DFT results

Mg2As (I4/mmm, tetragonal); r²SCAN; N_4s(EF) of As in states/(eV·As atom): 0.016; N_4p(EF) of As in states/(eV·As atom): 0.18